Within r2SCAN, La4Ge3S12 (#161) is found to have a one-dimensional rms displacement of La atoms at 298 K of 0.117 Å, a one-dimensional rms displacement of Ge atoms at 298 K of 0.096 Å and a one-dimensional rms displacement of S atoms at 298 K of 0.114 Å.